Calculated properties

Task: estimate the r2SCAN result for the Ba-Au-Al compound BaAu2Al [Pnma, #62].
Answer: energy above the convex hull 2 meV atom⁻¹, cohesive energy of the solid 3.85 eV atom⁻¹, electronic DOS g(EF) 0.44 per eV per atom, bare linear specific-heat coefficient γb 4.16 mJ/(mol K²), density 9.28 g/cm³ and formation energy with SOC -0.750 eV atom⁻¹

Q: What does r2SCAN give for ordered YPt2In0.5Al1.5 [P-4m2, #115]?
A: The energy above the convex hull is 68 meV atom⁻¹, the cohesive energy of the solid is 5.52 eV atom⁻¹, the electronic DOS g(EF) is 0.53 per eV per atom, the bare linear specific-heat coefficient γb is 6.20 mJ/(mol K²), the density is 10.13 g/cm³ and the formation energy with SOC is -1.094 eV atom⁻¹.

Task: estimate the r2SCAN result for the yttrium copper gold germanide Y2Cu3AuGe4 [P-4m2, #115].
Answer: energy above the convex hull 60 meV atom⁻¹, cohesive energy of the solid 4.38 eV atom⁻¹, electronic DOS g(EF) 0.36 per eV per atom, bare linear specific-heat coefficient γb 8.5 mJ/(mol K²), density 8.12 g/cm³ and formation energy with SOC -0.505 eV atom⁻¹

Task: estimate the PBEsol+DMFT result for the manganese boride Mn3B4 [Immm, #71].
Answer: electronic specific heat coefficient 66.864 mJ/(mol K²)

Task: estimate the r²SCAN, quasi-harmonic to first order, at constant pressure, with the electrons' part, if any result for the sodium nitride NaN3 [I4/mcm, #140].
Answer: Cp(300 K) from r2SCAN 77.6 J/(mol K)
As measured, NaN3 (R-3m) has a heat capacity of 19.1 cal/(mol K) (273 to 373 K, mean over the temperature range).

Q: What does r2SCAN give for the Mg-Sc-Ir-Cu compound MgScIrCu [F-43m, #216]?
A: The lowest zone-center optical phonon frequency (negative if imaginary) is 116.3 cm⁻¹, the directionally averaged linear coefficient of thermal expansion (CTE) at 300 K is 12.07 ppm/°C, the thermodynamic Grüneisen parameter γth at 300 K is 1.833, the isobaric heat capacity at 300 K is 96.20 J/(mol K) and the S(298.15 K) is 135.16 J/(mol K).

Task: estimate the r2SCAN result for the Ca-Mg-Pt-In compound Ca3Mg2Pt3In [Amm2, #38].
Answer: energy above the convex hull 11 meV atom⁻¹, cohesive energy of the solid 4.12 eV atom⁻¹, electronic DOS g(EF) 0.39 per eV per atom, bare linear specific-heat coefficient γb 8.37 mJ/(mol K²), density 7.34 g/cm³ and formation energy with SOC -0.852 eV atom⁻¹

Q: What does r2SCAN give for the hafnium ruthenium carbide HfRu3C [Pm-3m, #221]?
A: The energy above the convex hull is 36 meV atom⁻¹, the cohesive energy of the solid is 6.97 eV atom⁻¹, the electronic DOS g(EF) is 0.26 per eV per atom, the bare linear specific-heat coefficient γb is 3.10 mJ/(mol K²), the density is 12.25 g/cm³ and the formation energy with SOC is -0.396 eV atom⁻¹.